[r²SCAN] Ce2Cu2O2TeSe in P4mm: electron mass m* in the basal (ab) plane = 0.81 mₑ
[r²SCAN+U] Li3NiCo2O6 in C2/m: electron effective mass along the b axis = 1.6 mₑ, electron m* at 5° relative to the c axis = 1.9 mₑ, electron mass in a direction 5° away from the perpendicular to the b–c plane = 21 mₑ